{"formula": "β-cobalt pyroarsenate", "xc": "DFT-HSE06", "max abs(m) in Co atomic spheres [μ_B]": 2.65}
{"formula": "Rb2WCl4F2", "sg": "C2/m", "xc": "DFT-HSE06", "max abs(m) in W atomic spheres [μ_B]": 0.85}
{"formula": "Ca2N2I", "sg": "C2/c", "xc": "DFT-HSE06", "max abs(m) in N atomic spheres [μ_B]": 0.15}
{"formula": "La2Cu(SeO3)4", "sg": "P21/c", "xc": "DFT-HSE06", "max abs(m) in Cu atomic spheres [μ_B]": 0.74}
{"formula": "YbUO4", "sg": "R-3m", "xc": "DFT-HSE06", "max abs(m) in Yb atomic spheres [μ_B]": 0.97, "max abs(m) in U atomic spheres [μ_B]": 0.85}
{"formula": "Li2RhOsO6", "sg": "R3", "xc": "DFT-HSE06", "max abs(m) in Os atomic spheres [μ_B]": 0.58}
{"formula": "AcCoIrO6", "sg": "P312", "xc": "DFT-HSE06", "max abs(m) in Ir atomic spheres [μ_B]": 1.18, "max abs(m) in O atomic spheres [μ_B]": 0.19}
{"formula": "cubic perovskite lanthanum manganite", "xc": "DFT-HSE06", "max abs(m) in Mn atomic spheres [μ_B]": 3.45, "experimental value": "LaMnO3 (orthorhombic, Pnma): ordered moment 3.7 μB (for Mn, 4.2 K)"}
{"formula": "Na2TlMnF8", "sg": "C2/m", "xc": "DFT-HSE06", "max abs(m) in Mn atomic spheres [μ_B]": 3.26}
{"formula": "KSnMoF6", "sg": "P3", "xc": "DFT-HSE06", "max abs(m) in Mo atomic spheres [μ_B]": 1.68}
{"formula": "Ca3FeCl8", "sg": "C222", "xc": "DFT-HSE06", "max abs(m) in Fe atomic spheres [μ_B]": 3.62}
{"formula": "Na2LiCrCl6", "sg": "R3", "xc": "DFT-HSE06", "max abs(m) in Cr atomic spheres [μ_B]": 2.78}
{"formula": "PaHTeI", "sg": "R3m", "xc": "DFT-HSE06", "max abs(m) in Pa atomic spheres [μ_B]": 0.81}
{"formula": "Ba4AuSbI2", "sg": "P2/m", "xc": "DFT-HSE06", "max abs(m) in Au atomic spheres [μ_B]": 0.15, "max abs(m) in Ba atomic spheres [μ_B]": 0.12}
{"formula": "K2Na2W3MoO12", "sg": "Amm2", "xc": "DFT-HSE06", "max abs(m) in Mo atomic spheres [μ_B]": 0.86, "max abs(m) in W atomic spheres [μ_B]": 0.12}
{"formula": "Li4CrRhO6", "sg": "P1", "xc": "DFT-HSE06", "max abs(m) in Cr atomic spheres [μ_B]": 1.70, "max abs(m) in Rh atomic spheres [μ_B]": 0.57}